Computed values

Zr6MnGe2 in P-62m
functional: r2SCAN
log moment slope with log volume: 1.67
hydrostatic bulk modulus: 108 GPa

CoFeZr₆ in Amm2
functional: r2SCAN
log moment slope with log volume: 2.75
hydrostatic bulk modulus: 101 GPa

CrMn₂O₂₄P₆Ti₃ in R3
functional: r²SCAN+U
log moment slope with log volume: 0.10
hydrostatic bulk modulus: 137 GPa

RhPt12Zn3 in P4/mmm
functional: r2SCAN
log moment slope with log volume: 3.42
hydrostatic bulk modulus: 243 GPa

MnMoTa₂ in Fm3̄m
functional: r2SCAN
log moment slope with log volume: 5.25
hydrostatic bulk modulus: 224 GPa

FeSiZr in Pnma
functional: r2SCAN
log moment slope with log volume: 1.45
hydrostatic bulk modulus: 150 GPa

SbY₂ in I4/mmm
functional: r²SCAN+rVV10
log moment slope with log volume: 3.12
hydrostatic bulk modulus: 61.9 GPa

In5S8 in F-43m
functional: r2SCAN
log moment slope with log volume: -0.05
hydrostatic bulk modulus: 51.9 GPa

B₆Co₁₂Nd in R3̄m
functional: r2SCAN
remark: 4f moments left out
log moment slope with log volume: 1.61
hydrostatic bulk modulus: 216 GPa

AuSb₂Sc₆ in P6̄2m
functional: r2SCAN
log moment slope with log volume: 0.47
hydrostatic bulk modulus: 78.1 GPa

Co₄Ni₄Pt in I4/mmm
functional: r2SCAN
log moment slope with log volume: 0.46
hydrostatic bulk modulus: 226 GPa

Co₄MgSc₅ in P4/mmm
functional: r2SCAN
log moment slope with log volume: 1.60
hydrostatic bulk modulus: 77.9 GPa

Y3CoPd in P21/m
functional: r2SCAN
log moment slope with log volume: 0.51
hydrostatic bulk modulus: 54.1 GPa

CuCr4SnSe8 in F-43m
functional: r2SCAN
log moment slope with log volume: 0.55
hydrostatic bulk modulus: 70.0 GPa

Ca₇Mn₅O₂₃SrTi₃ in P1
functional: r²SCAN+U
log moment slope with log volume: 0.44
hydrostatic bulk modulus: 168 GPa

Fe₂MnSb in Fm3̄m
functional: r2SCAN
log moment slope with log volume: 1.09
hydrostatic bulk modulus: 114 GPa

C₃CrMoY₂ in Cm
functional: r2SCAN
log moment slope with log volume: 7.54
hydrostatic bulk modulus: 151 GPa

GaO₆Pd₃ in Cmmm
functional: r2SCAN
log moment slope with log volume: 0.81
hydrostatic bulk modulus: 192 GPa

C₅OSc₁₂ in C2/m
functional: r2SCAN
log moment slope with log volume: 0.94
hydrostatic bulk modulus: 85.9 GPa

CrFe₄Ta₅ in P4/mmm
functional: r2SCAN
log moment slope with log volume: 2.76
hydrostatic bulk modulus: 214 GPa

CoIrPt₆ in I4/mmm
functional: r2SCAN
log moment slope with log volume: 0.65
hydrostatic bulk modulus: 270 GPa

B2 HgMn
functional: r2SCAN
log moment slope with log volume: 0.38
hydrostatic bulk modulus: 79.0 GPa

Tl3Mo10O30 in C2/m
functional: r²SCAN+U
log moment slope with log volume: 0.03
hydrostatic bulk modulus: 34.7 GPa

CaGa₈Mn₄ in I4/mmm
functional: r2SCAN
log moment slope with log volume: 0.99
hydrostatic bulk modulus: 68.6 GPa

Ag3MnF8 in R-3
functional: r²SCAN+U
log moment slope with log volume: -0.23
hydrostatic bulk modulus: 65.0 GPa

TaTi₂Zn₂ in I4/mmm
functional: r2SCAN
log moment slope with log volume: 0.92

Hf₂S₄V in C2/m
functional: r2SCAN
log moment slope with log volume: 1.03
hydrostatic bulk modulus: 86.4 GPa

Co₂Ni in I4/mmm
functional: r2SCAN
log moment slope with log volume: 0.51
hydrostatic bulk modulus: 209 GPa

FeCo2 in P-3m1
functional: r2SCAN
log moment slope with log volume: 0.39
hydrostatic bulk modulus: 202 GPa

RuS₆V₃ in P6₃22
functional: r2SCAN
log moment slope with log volume: 8.69
hydrostatic bulk modulus: 79.5 GPa

CrCu₄Se₄ in I4̄2m
functional: r2SCAN
log moment slope with log volume: 0.35
hydrostatic bulk modulus: 66.9 GPa

Tm3Co2Ge4 in C2/m
functional: r2SCAN
remark: 4f moments left out
log moment slope with log volume: 2.23
hydrostatic bulk modulus: 104 GPa